According to r2SCAN with spin–orbit coupling, n-type conduction in bismuth telluride (BiTe2) (C2/m, no. 12) (remark: The undoped crystal's own electrons and holes change the coefficient by 10 μV/K or more up to 10¹⁸ per cm³ at 300 K, up to 10¹⁹ at 600 K and up to 10²⁰ at 900 K, and the second set's often at heavier doping and lower temperature too. Those values, of which some even have their sign reversed, hang on the gap, and on giving electrons and holes the same relaxation time. r2SCAN usually makes a gap too narrow. HSE06 gives these bands a gap of 0.15 eV) has a S (900 K, doping 1e+18 cm⁻³) of 9 μV K⁻¹, a S (900 K, doping 1e+19 cm⁻³) of -17 μV K⁻¹, a S (900 K, doping 1e+20 cm⁻³) of -138 μV K⁻¹ and a S (900 K, doping 1e+21 cm⁻³) of -72 μV K⁻¹.
According to HSE06 with spin–orbit coupling, n-type conduction in lead zirconium titanium oxide (Pb3Zr2TiO9) (Cm, no. 8) has a S (900 K, doping 1e+18 cm⁻³) of -639 μV K⁻¹, a S (900 K, doping 1e+19 cm⁻³) of -441 μV K⁻¹, a S (900 K, doping 1e+20 cm⁻³) of -249 μV K⁻¹ and a S (900 K, doping 1e+21 cm⁻³) of -85 μV K⁻¹.
At the r2SCAN with spin–orbit coupling level, holes in Cu2ZnSnS4 (Pmn21) (remark: The undoped crystal's own electrons and holes change the coefficient by 10 μV/K or more up to 10¹⁹ per cm³ at 600 K and up to 10²⁰ at 900 K, and the second set's often at heavier doping and lower temperature too. Those values, of which some even have their sign reversed, hang on the gap, and on giving electrons and holes the same relaxation time. r2SCAN usually makes a gap too narrow. HSE06 gives these bands a gap of 1.22 eV) shows a S (900 K, doping 1e+18 cm⁻³) of -153 μV K⁻¹, a S (900 K, doping 1e+19 cm⁻³) of 105 μV K⁻¹, a S (900 K, doping 1e+20 cm⁻³) of 318 μV K⁻¹ and a S (900 K, doping 1e+21 cm⁻³) of 160 μV K⁻¹.
According to r2SCAN with spin–orbit coupling, n-type conduction in Ag2GeS3 (Imm2, no. 44) (remark: The undoped crystal's own electrons and holes change the coefficient by 10 μV/K or more up to 10¹⁸ per cm³ at 300 K, up to 10¹⁹ at 600 K and up to 10¹⁹ at 900 K, and the second set's often at heavier doping and lower temperature too. Those values hang on the gap, and on giving electrons and holes the same relaxation time. r2SCAN usually makes a gap too narrow. HSE06 gives these bands a gap of 0.80 eV) has a S (900 K, doping 1e+18 cm⁻³) of -115 μV K⁻¹, a S (900 K, doping 1e+19 cm⁻³) of -140 μV K⁻¹ and a S (900 K, doping 1e+20 cm⁻³) of -170 μV K⁻¹.
According to HSE06 with spin–orbit coupling, p-type conduction in LaSbO4 (P2_1/c, no. 14) has a S (900 K, doping 1e+18 cm⁻³) of 819 μV K⁻¹, a S (900 K, doping 1e+19 cm⁻³) of 621 μV K⁻¹, a S (900 K, doping 1e+20 cm⁻³) of 423 μV K⁻¹ and a S (900 K, doping 1e+21 cm⁻³) of 230 μV K⁻¹.
At the r2SCAN with spin–orbit coupling level, p-type conduction in BaZn3V2O8(OH)2 (R-3m, no. 166) shows a S (900 K, doping 1e+18 cm⁻³) of 804 μV K⁻¹, a S (900 K, doping 1e+19 cm⁻³) of 605 μV K⁻¹, a S (900 K, doping 1e+20 cm⁻³) of 407 μV K⁻¹ and a S (900 K, doping 1e+21 cm⁻³) of 210 μV K⁻¹.
At the HSE06 with spin–orbit coupling level, p-type conduction in Bi7O5F11 (C2, no. 5) (remark: The holes are so heavy that they may hop rather than move in bands, which the calculation assumes) shows a S (900 K, doping 1e+18 cm⁻³) of 805 μV K⁻¹, a S (900 K, doping 1e+19 cm⁻³) of 606 μV K⁻¹, a S (900 K, doping 1e+20 cm⁻³) of 408 μV K⁻¹ and a S (900 K, doping 1e+21 cm⁻³) of 207 μV K⁻¹.
According to r2SCAN with spin–orbit coupling, n-type conduction in gallium fluoride (GaF2) (C2/c, no. 15) has a S (900 K, doping 1e+18 cm⁻³) of -566 μV K⁻¹, a S (900 K, doping 1e+19 cm⁻³) of -368 μV K⁻¹ and a S (900 K, doping 1e+20 cm⁻³) of -182 μV K⁻¹.
According to HSE06 with spin–orbit coupling, p-type conduction in magnesium gold oxide (MgAuO2) (Cmmm, no. 65) has a S (900 K, doping 1e+18 cm⁻³) of 154 μV K⁻¹, a S (900 K, doping 1e+19 cm⁻³) of 169 μV K⁻¹ and a S (900 K, doping 1e+20 cm⁻³) of 155 μV K⁻¹.
At the r2SCAN with spin–orbit coupling level, electrons in Zn2SnSiAs4 (I-42m) (remark: The undoped crystal's own electrons and holes change the coefficient by 10 μV/K or more up to 10¹⁸ per cm³ at 600 K and up to 10¹⁹ at 900 K, and the second set's often at heavier doping and lower temperature too. Those values hang on the gap, and on giving electrons and holes the same relaxation time. r2SCAN usually makes a gap too narrow. HSE06 gives these bands a gap of 0.69 eV) shows a S (900 K, doping 1e+18 cm⁻³) of -132 μV K⁻¹, a S (900 K, doping 1e+19 cm⁻³) of -226 μV K⁻¹ and a S (900 K, doping 1e+20 cm⁻³) of -143 μV K⁻¹.
At the r2SCAN with spin–orbit coupling level, n-type conduction in GeRuSe (Pmn2_1, no. 31) (remark: The undoped crystal's own electrons and holes change the coefficient by 10 μV/K or more up to 10¹⁸ per cm³ at 600 K and up to 10¹⁹ at 900 K, and the second set's often at heavier doping and lower temperature too. Those values hang on the gap, and on giving electrons and holes the same relaxation time. r2SCAN usually makes a gap too narrow. HSE06 gives these bands a gap of 1.10 eV) shows a S (900 K, doping 1e+18 cm⁻³) of -134 μV K⁻¹, a S (900 K, doping 1e+19 cm⁻³) of -320 μV K⁻¹, a S (900 K, doping 1e+20 cm⁻³) of -310 μV K⁻¹ and a S (900 K, doping 1e+21 cm⁻³) of -146 μV K⁻¹.
According to r2SCAN with spin–orbit coupling, n-type conduction in lanthanum yttrium nitride (LaY2N3) (C2/m, no. 12) (remark: The undoped crystal's own electrons and holes change the coefficient by 10 μV/K or more up to 10¹⁸ per cm³ at 600 K and up to 10¹⁹ at 900 K, and the second set's often at heavier doping and lower temperature too. Those values hang on the gap, and on giving electrons and holes the same relaxation time. r2SCAN usually makes a gap too narrow. HSE06 gives these bands a gap of 1.04 eV) has a S (900 K, doping 1e+18 cm⁻³) of -214 μV K⁻¹, a S (900 K, doping 1e+19 cm⁻³) of -327 μV K⁻¹, a S (900 K, doping 1e+20 cm⁻³) of -206 μV K⁻¹ and a S (900 K, doping 1e+21 cm⁻³) of -67 μV K⁻¹.
At the HSE06 with spin–orbit coupling level, p-type conduction in TcO3F (P2_1/c, no. 14) (remark: The holes are so heavy that they may hop rather than move in bands, which the calculation assumes) shows a S (900 K, doping 1e+18 cm⁻³) of 852 μV K⁻¹, a S (900 K, doping 1e+19 cm⁻³) of 653 μV K⁻¹, a S (900 K, doping 1e+20 cm⁻³) of 455 μV K⁻¹ and a S (900 K, doping 1e+21 cm⁻³) of 256 μV K⁻¹.
According to HSE06 with spin–orbit coupling, n-type conduction in silver vanadium sulfide (Ag3VS4) (Pmn2_1, no. 31) has a S (900 K, doping 1e+18 cm⁻³) of -760 μV K⁻¹, a S (900 K, doping 1e+19 cm⁻³) of -590 μV K⁻¹, a S (900 K, doping 1e+20 cm⁻³) of -392 μV K⁻¹ and a S (900 K, doping 1e+21 cm⁻³) of -192 μV K⁻¹.
At the r2SCAN with spin–orbit coupling level, p-type conduction in silver palladium oxide (Ag2PdO2) (Immm, no. 71) (remark: The undoped crystal's own electrons and holes change the coefficient by 10 μV/K or more up to 10¹⁸ per cm³ at 300 K, up to 10²⁰ at 600 K and up to 10²⁰ at 900 K, and the second set's often at heavier doping and lower temperature too. Those values, of which some even have their sign reversed, hang on the gap, and on giving electrons and holes the same relaxation time. r2SCAN usually makes a gap too narrow. HSE06 gives these bands a gap of 1.10 eV) shows a S (900 K, doping 1e+18 cm⁻³) of -63 μV K⁻¹, a S (900 K, doping 1e+19 cm⁻³) of -40 μV K⁻¹, a S (900 K, doping 1e+20 cm⁻³) of 154 μV K⁻¹ and a S (900 K, doping 1e+21 cm⁻³) of 178 μV K⁻¹.
According to r2SCAN with spin–orbit coupling, electrons in Rb2PtF6 (P-3m1) (remark: The electrons are so heavy that they may hop rather than move in bands, which the calculation assumes) has a S (900 K, doping 1e+18 cm⁻³) of -845 μV K⁻¹, a S (900 K, doping 1e+19 cm⁻³) of -647 μV K⁻¹, a S (900 K, doping 1e+20 cm⁻³) of -448 μV K⁻¹ and a S (900 K, doping 1e+21 cm⁻³) of -247 μV K⁻¹.